First-principles data

Ru2CoNi2Al3 (R3m, no. 160), +1% uniaxial deformation along [1-100] | PET-OMat-S (machine-learned potential) | average volume per atom 12.6 Å³/atom
MnRhP (P-62m, no. 189) | r²SCAN | average volume per atom 13.4 Å³/atom
VFe2Ni9 (P4/mmm, no. 123) | r²SCAN | average volume per atom 10.9 Å³/atom
NaLaNiCuAs2 (P-6m2, no. 187), (0001)-plane biaxial strain: +1.6% | GGA-PBEsol | average volume per atom 20.1 Å³/atom